Compound	Space group	System	Functional	Result
GaAlInBP4	Pm, no. 6	-	DFT-PBEsol	transverse speed of sound in a polycrystal 3.611 km/s; elastic Debye temperature 446.8 K
Al3Na4Ge3O12Cl	P-43n, no. 218	-	DFT-r2SCAN	largest longitudinal e 0.24 C/m²; largest longitudinal d 3.9 pC/N; largest shear d 6.7 pC/N; size of hydrostatic d 0.0 pC/N; largest longitudinal g 84.6 mV m/N; largest thickness coupling k2 1.3 %
AlSi2Te6	C2/c, no. 15	-	r²SCAN+rVV10	elastic constant (C44) 3.8 GPa; elastic constant (C55) 17.6 GPa; elastic constant (C66) 4.9 GPa; elastic constant (C15) 2.8 GPa; elastic constant (C25) -2.6 GPa; elastic constant (C35) -6.6 GPa
ordered Sc3Te0.5Se1.5	P21/m, no. 11	-	DFT-HSE06	sizes of the largest moments within atomic spheres (Sc) 0.23 μB
ScHf4TaGe4	P4/m	-	DFT-r2SCAN	resistivity times mean free path along worst axis 20.2 ×10⁻¹⁶ Ω m²; spin polarisation of current 18 %
Al6OsFe8Si9	P-1, no. 2	-	LAK	calculated excess of the least direct gap over the band gap in LAK 0.08 eV
BaAl2Ge2	Pnma	-	r²SCAN+rVV10	formation energy -0.51 eV per atom
chalcopyrite CuBS2	-	hydrogen at an interstitial site	the study of a defect (r²SCAN+rVV10, against HSE06's band edges)	defect's formation energy in mid-gap, under the growth that favours it 2.13 eV; formation energy of interstitial H⁺ at the valence-band top 1.24 eV